hexagonal MnTe (10-10)/tetragonal Tb2O2Te (101) interface by r2SCAN+rVV10 → work of separation (WoS) 0.415 J/m^2, shortest distance across the interface 3.34 angstrom, interface dipole (ID) 1.13 eV
rhombohedral CuIrSr2 (space group R3m) by r2SCAN+rVV10 → absorption cross section per unit volume of a small sphere in water from 400 to 700 nm 23 μm²/μm³, absorption cross section per unit volume of a small sphere in water from 700 to 1350 nm 9.5 μm²/μm³